Simulation summary

HgZn2SeTe2 (Imm2), -0.5% uniaxial strain along [010]
functional: HISS
volume: 28 Å³ per atom